According to PET-MAD-S 1.6 (machine-learned potential), trigonal SrCu2Sb2 [No. 164] has a volume of the conventional unit cell of 124.0 Å³ and a number of formula units Z of 1. According to r2SCAN+rVV10, triclinic BiP2O6F [No. 2] has a unit cell volume (20 atoms) of 276.6 Å³ and a volume per atom of 13.83 Å³. According to PBE+U, monoclinic Cs4CrSbO5 [No. 8] has a unit cell volume of 642.8 Å³, a number of formula units Z of 2 and a volume per atom of 29.22 Å³. At the PET-MAD-S 1.6+D3(BJ) (machine-learned potential) level, trigonal Hf5S6Se4 [No. 156] shows a unit cell volume of 350.8 Å³ and a number of formula units Z of 1.